When Mn3FeAu8Zn4 (space group #221) is calculated with MS2 (remark: another spin order may be lower), the magnetic moment per formula unit is 15.30 μB.
When CsNa3Th2F12 (space group #143) is calculated with DFT-r2SCAN, the magnetic moment per formula unit is 0.00 μB.
When sinoite (disilicon dinitride oxide) is calculated with r²SCAN+rVV10, the magnetic moment per formula unit is 0.00 μB.
We ran DFT-r2SCAN on UAu2Sn (space group #139) and found that its magnetic moment per formula unit is 0.00 μB.
When VAu2 (space group #71) is calculated with PBEsol+SOC (remark: not the ground state), the magnetic moment per formula unit is 1.64 μB.
We ran DFT-r2SCAN on CdMnGe (space group #129) and found that its magnetic moment per formula unit is 0.00 μB.
When Co2InGe (space group #225) is calculated with WC, the magnetic moment per formula unit is 1.32 μB.
When Mn3Fe3Cd2 (space group P-6m2) is calculated with DFT (LDA) (remark: another spin order may be lower), the magnetic moment per formula unit is 6.90 μB.
When SrSb2 (space group #11) is calculated with r²SCAN+rVV10, the magnetic moment per formula unit is 0.00 μB.
When Hf3V8In (space group R3m) is calculated with DFT-r2SCAN, the magnetic moment per formula unit is 1.06 μB.
When TaRhTe2 (space group #13) is calculated with DFT-r2SCAN, the magnetic moment per formula unit is 0.00 μB.
We ran PBE+D3(BJ) on VHfS4 (space group #10) and found that its magnetic moment per formula unit is 1.02 μB.